{"compound": "Cs2Na2SeTe", "space_group": "P4mm", "method": "DFT (LDA)", "cell volume [Å³]": 203.6, "number of formula units Z": 1}